At the r2SCAN with HSE06 band edges level, a V(Ag) center in Ag2BGaO4 (I-4) (Wyckoff position 2c at (0, 0.5, 0.25), chemical potentials set by the host's decomposition phases) shows a charge-state 0 formation energy (E_F at the VB maximum) of 0.47 eV and a charge-state -1 formation energy (E_F at the VB maximum) of 1.54 eV.

At the r2SCAN+U level, Ba3CrO9Zr2 (C2/m) shows a C11 of 298 GPa, a C12 of 97.1 GPa, a C13 of 94.6 GPa, a C22 of 310 GPa, a C23 of 99.7 GPa and a C33 of 300 GPa.

At the r2SCAN+rVV10 level, Pu3Rb4Se8Zr (R-3m) shows an atomic volume of 31 A^3/atom.

According to r2SCAN meta-GGA, BaO6OsY (P312) has a m_e* (DOS) of 3.1 mₑ, a conduction-band effective DOS at room temperature of 1.4e+20 per cm³, an energy difference from the first conduction band to the next with the same spin of 0.15 eV, a separation between the spin-up and spin-down conduction band minima of 0.18 eV, a hole effective mass m_h* of 6.9 mₑ and a m*_DOS,h of 8.7 mₑ.

According to r2SCAN meta-GGA, Pd2Sn7Sr3 (Cmmm) has a n(Pd 4d) per atom summed over filled states of 9.4, a barycentre of the filled part of the Pd 4d band referenced to the Fermi energy of -3.46 eV, a n(Sn 5s) per atom summed over filled states of 1.6, a barycentre of the filled part of the Sn 5s band referenced to the Fermi energy of -7.17 eV, a n(Sn 5p) per atom summed over filled states of 2.9 and a barycentre of the filled part of the Sn 5p band referenced to the Fermi energy of -2.53 eV.

At the r2SCAN meta-GGA level, As2BaCu4 (R-3m) shows a volume-specific absorption cross-section σ_abs/V of a small sphere in H₂O (400–700 nm) of 15 μm²/μm³ and a volume-specific absorption cross-section σ_abs/V of a small sphere in H₂O (700–1350 nm) of 4.4 μm²/μm³.

At the r2SCAN meta-GGA level, Te2ZnZr (Amm2) shows an interband part of Im ε(ω) at a photon energy of 3 eV of 13 and an interband part of Im ε(ω) at a photon energy of 5 eV of 10.

According to r2SCAN meta-GGA, CuPd2Ta (Pmmn) has an unscreened Drude plasma energy of 4.06 eV, an unscreened plasma energy (minimum over polarisation directions) of 3.42 eV, an energy of the lowest plasmon mode of 23.04 eV, an absorptance averaged over the solar spectrum in the opaque limit of 45 %, a visible light transmittance of a 10 nm film of 17 % and a hyperbolic bandwidth of 0.00 eV.